First-principles data

[PET-OMat-S (machine-learned potential)] AlB3P2As2 (P3m1): lowest optical phonon frequency at Γ (imaginary shown as negative) = 75.88 cm⁻¹
[PET-MAD-S 1.6 (machine-learned potential)] CuSnPTe (R3m), lattice parameters set to CuSnAsTe values: lowest optical phonon frequency at Γ (imaginary shown as negative) = 46.08 cm⁻¹
[PBEsol] Na2SiTeO6 (R3): lowest optical phonon frequency at Γ (imaginary shown as negative) = 186.0 cm⁻¹, relative permittivity ε_r (electronic contribution, averaged over directions) = 3.225, isotropically averaged refractive index n(λ → ∞) = 1.796, birefringence (n_e − n_o) = -0.232
[rVV10] Hf2SnS2Se4 (P3m1), uniaxial strain ε = -1% along [11-20]: lowest optical phonon frequency at Γ (imaginary shown as negative) = 17.48 cm⁻¹
[HSE06] tantalum nickel silicide (TaNi2Si2) (I4/mmm): lowest optical phonon frequency at Γ (imaginary shown as negative) = 135.6 cm⁻¹
[SevenNet-0 (machine-learned potential)] Pd8Ga2Bi intermetallic (C2/m): lowest optical phonon frequency at Γ (imaginary shown as negative) = 47.86 cm⁻¹
[MACE-MPA-0 (machine-learned potential)] RuAgGaAl intermetallic (F-43m): lowest optical phonon frequency at Γ (imaginary shown as negative) = 116.0 cm⁻¹
[EAM (force field)] Co3PdNi2 intermetallic (P4/mmm): lowest optical phonon frequency at Γ (imaginary shown as negative) = 92.27 cm⁻¹
[optB88-vdW] lonsdaleite germanium, uniaxial strain ε = +2% along [1-100]: lowest optical phonon frequency at Γ (imaginary shown as negative) = 48.05 cm⁻¹
[SevenNet-0 (machine-learned potential)] calcium nickel silicide (CaNiSi2) (R3m): lowest optical phonon frequency at Γ (imaginary shown as negative) = 134.0 cm⁻¹
[PBEsol] beryllium zinc selenide (BeZnSe2) (P3m1), uniaxial strain ε = -4.5% along [0001]: lowest optical phonon frequency at Γ (imaginary shown as negative) = 65.92 cm⁻¹, lattice thermal conductivity (κ_xx + κ_yy + κ_zz)/3 at room temperature = 22.02 W/(m·K), κ_lat ⊥ c at room temperature = 24.57 W/(m·K), phonon thermal conductivity along the c-axis at room temperature = 16.92 W/(m·K), κ_l,avg (300 K, no isotope scattering) = 24.14 W/(m·K)
[PBEsol] hafnium niobium nitride (HfNb2N) (P4/nmm): lowest optical phonon frequency at Γ (imaginary shown as negative) = 71.14 cm⁻¹, e-ph resistivity at room temperature (I ∥ ab) = 28.95 micro-ohm cm, ρ_c (phonon-limited, 300 K) = 48.01 micro-ohm cm, total EPC strength λ = 0.582, electronic MFP λ_e (T = 300 K) = 4.010 nm